Simulation summary

chalcopyrite CuInS2 (space group I-42d) | Boltzmann equation in r2SCAN | κ_l,avg at T = 300 K (r²SCAN) 9 W m⁻¹ K⁻¹; vs measured: thermal conductivity 0.037 W/(cm K), or 3.7 W/(m K) (chalcopyrite)